orthorhombic NbVMo2Se8 [Pmm2]; r2SCAN meta-GGA; magnetic moment per atom 0.1 μB/atom
tetragonal Ni7InAs2 [I4/mmm]; r2SCAN meta-GGA; magnetic moment per atom 0.0 μB/atom
tetragonal Pt5Ni2 [I4/mmm], +0.5% uniaxial deformation along [110]; HISS (remark: doubtful: the cells may be in different spin or electronic states, so their differences needn't come from the stated change); magnetic moment per atom 0.6 μB/atom
hexagonal VAg3 [P63/mmc]; DFT-LDA; magnetic moment per atom 0.0 μB/atom
CsRbHfWB2O9 [C2]; r2SCAN meta-GGA; magnetic moment per atom 0.0 μB/atom
monoclinic Sc2HBr3 [C2/m]; r2SCAN+rVV10; magnetic moment per atom 0.2 μB/atom
rhombohedral MnZrO3 [R3c], (0001) in-plane biaxial strain of +0.75%; DFT-LDA; magnetic moment per atom 0.0 μB/atom
NaBaMnTaO6 [F-43m]; HSE06 hybrid DFT; magnetic moment per atom 0.0 μB/atom